Simulation summary

Formula; Symmetry; Case; Functional; Result
Cmmm BiTi8O7(010) on Pm-3m FeRh(100); -; -; r2SCAN+rVV10; "work of separation 3.07 J/m²; shortest distance across 2.24 Å; contact potential -1.24 eV"
Sc4Ni6SnGe3; Pm; at 4.5 GPa; GGA-PBEsol; volume 14.5 Å³ per atom